When monoclinic C₄N₂H₁₂Br (P2₁/c) is calculated with r²SCAN, the G_VRH is 5.34 GPa, the modulus of elasticity (Hill average) is 13.85 GPa, the Poisson's ratio from the Hill-averaged bulk and shear moduli is 0.296, the polycrystalline longitudinal sound velocity is 3.401 km/s, the transverse acoustic velocity v_T in polycrystalline form is 1.829 km/s and the θ_D^el is 290.2 K.

When ScIr2AgB2 (Cmmm) is calculated with PET-OMat-S (machine-learned potential), the G_VRH is 75.16 GPa, the modulus of elasticity (Hill average) is 197.5 GPa, the Poisson's ratio from the Hill-averaged bulk and shear moduli is 0.314, the polycrystalline longitudinal sound velocity is 4.975 km/s, the transverse acoustic velocity v_T in polycrystalline form is 2.590 km/s and the θ_D^el is 359.7 K.

When rhombohedral ordered Mg₀.₅Cd₀.₅Se₀.₅Te₀.₅ (R3m) is calculated with PET-OMAD-S (machine-learned potential), the G_VRH is 12.39 GPa, the modulus of elasticity (Hill average) is 33.76 GPa, the C11 is 62.73 GPa, the C12 is 34.05 GPa, the C13 is 28.15 GPa and the C33 is 62.86 GPa.

When orthorhombic H₅NCl₂ (Imm2) is calculated with LDA, the G_VRH is 7.11 GPa, the modulus of elasticity (Hill average) is 19.59 GPa and the Poisson's ratio from the Hill-averaged bulk and shear moduli is 0.377.

When rhombohedral ordered BaS₀.₅Te₀.₅ (R-3m) is calculated with GGA-PBEsol, the G_VRH is 21.30 GPa, the modulus of elasticity (Hill average) is 53.90 GPa, the C11 is 64.43 GPa, the C12 is 21.78 GPa and the C13 is 28.67 GPa.

When Mg3Ta2O8 (R-3m) is calculated with PET-OMAD-S+D3(BJ) (machine-learned potential), the G_VRH is 55.50 GPa, the modulus of elasticity (Hill average) is 145.6 GPa, the C11 is 181.8 GPa, the C12 is 124.5 GPa, the C13 is 70.33 GPa and the C33 is 266.5 GPa.

We ran SevenNet-l3i5 (machine-learned potential) on tetragonal HfAg (P4/nmm) and found that its G_VRH is 33.25 GPa, its modulus of elasticity (Hill average) is 90.91 GPa, its C11 is 136.4 GPa, its C12 is 98.45 GPa, its C13 is 106.0 GPa and its C33 is 131.3 GPa.

When monoclinic Sr₃RhC₃P₂N (Pm) is calculated with GGA-PBEsol, the G_VRH is 16.95 GPa, the modulus of elasticity (Hill average) is 43.06 GPa, the Poisson's ratio from the Hill-averaged bulk and shear moduli is 0.271, the polycrystalline longitudinal sound velocity is 3.724 km/s, the transverse acoustic velocity v_T in polycrystalline form is 2.089 km/s and the θ_D^el is 253.2 K.

We ran GGA-PBEsol on monoclinic ordered Mg₀.₇₅Cd₀.₂₅S₀.₂₅Se₀.₂₅Te₀.₅ (Cm) and found that its G_VRH is 13.83 GPa, its modulus of elasticity (Hill average) is 37.57 GPa, its Poisson's ratio from the Hill-averaged bulk and shear moduli is 0.358, its polycrystalline longitudinal sound velocity is 3.969 km/s and its transverse acoustic velocity v_T in polycrystalline form is 1.868 km/s.

We ran MACE-MPA-0 (machine-learned potential) on monoclinic Ag₂Au₂Sn (Cm) and found that its G_VRH is 14.20 GPa, its modulus of elasticity (Hill average) is 40.30 GPa, its frequency of the highest optical mode at Γ in the computed cell is 116.5 cm^-1, its mixing enthalpy with respect to I4/m Ag₄Sn and I4/m Au₄Sn is -35.12 meV per atom, its Poisson's ratio from the Hill-averaged bulk and shear moduli is 0.419 and its polycrystalline longitudinal sound velocity is 2.841 km/s.

When monoclinic Cs₂UO₂I₄ (C2/m) is calculated with GGA-PBEsol, the G_VRH is 3.09 GPa, the modulus of elasticity (Hill average) is 8.27 GPa, the transverse acoustic velocity v_T in polycrystalline form is 0.785 km/s and the θ_D^el is 77.76 K.

We ran MACE-MPA-0 (machine-learned potential) on trigonal TaHfInC (P-3m1) and found that its G_VRH is 92.39 GPa, its modulus of elasticity (Hill average) is 233.0 GPa, its C11 is 299.4 GPa, its C12 is 101.2 GPa, its C13 is 97.28 GPa and its C33 is 275.0 GPa.

When orthorhombic ordered Hf₀.₇₅Zr₀.₂₅Ru (Fmmm) is calculated with PET-OMAD-S (machine-learned potential), the G_VRH is 93.47 GPa, the modulus of elasticity (Hill average) is 241.5 GPa, the frequency of the highest optical mode at Γ in the computed cell is 222.4 cm^-1, the configurational energy (Pmmm ordering taken as zero) is 0.189 meV per atom, the Poisson's ratio from the Hill-averaged bulk and shear moduli is 0.292 and the polycrystalline longitudinal sound velocity is 4.964 km/s.

We ran PET-MAD-S 1.6 (machine-learned potential) on trigonal LiLuSeTe (P3m1) and found that its G_VRH is 12.08 GPa, its modulus of elasticity (Hill average) is 32.74 GPa, its C11 is 79.36 GPa, its C12 is 22.64 GPa, its C13 is 20.87 GPa and its C33 is 56.89 GPa.

We ran SevenNet-0 (machine-learned potential) on rhombohedral In₂Tl₂Al₃Bi₇ (R3m) and found that its G_VRH is 8.03 GPa, its modulus of elasticity (Hill average) is 22.17 GPa, its C11 is 43.03 GPa, its C12 is 26.16 GPa, its C13 is 24.14 GPa and its C33 is 43.53 GPa.

We ran SevenNet-0 (machine-learned potential) on orthorhombic Ca₄Ga₃Ge (Pmm2) and found that its G_VRH is 15.63 GPa, its modulus of elasticity (Hill average) is 41.11 GPa, its Poisson's ratio from the Hill-averaged bulk and shear moduli is 0.315, its polycrystalline longitudinal sound velocity is 4.075 km/s, its transverse acoustic velocity v_T in polycrystalline form is 2.117 km/s and its θ_D^el is 237.2 K.